lanthanum copper arsenide LaCuAs₂ (R-3m, No. 166) by PET-MAD-S 1.6 (machine-learned potential) => unit cell volume (hexagonal axes) 249.9 Å³, number of formula units Z 3
ScGaAl2N4 (P4mm) by PET-OMAD-S (machine-learned potential) => unit cell volume (8 atoms) 75.21 Å³
Ta-Ir-Al compound Ta₃Ir₄Al (P4/mmm, No. 123) by r2SCAN => unit cell volume 121.8 Å³, number of atoms in the cell 8, volume per atom 15.22 Å³
ZnTiF6 (R-3) by r2SCAN => unit cell volume (hexagonal axes, 24 atoms) 310.1 Å³